Calculated properties

chalcopyrite Sb2SiZn, silicon self-interstitial (Si_i), under the most favorable growth conditions for the defect by r²SCAN+rVV10 with HSE06 band edges => formation energy with Fermi level at valence band top (charge +2) 2.43 eV, formation energy with Fermi level at valence band top (charge +1) 2.83 eV, formation energy with Fermi level at valence band top (charge 0) 3.25 eV, formation energy with Fermi level at valence band top (charge -1) 4.00 eV, formation energy with Fermi level at valence band top (charge -2) 4.79 eV
O3Sn2 (No. 148), sulfur replacing oxygen (SO), under the most favorable growth conditions for the defect by r²SCAN+rVV10 with HSE06 band edges => formation energy with Fermi level at valence band top (charge 0) 0.57 eV, formation energy with Fermi level at valence band top (charge -1) 3.61 eV, formation energy with Fermi level at valence band top (charge -2) 5.71 eV, formation energy with Fermi level at valence band top (charge -3) 9.04 eV, formation energy with Fermi level at valence band top (charge -4) 12.43 eV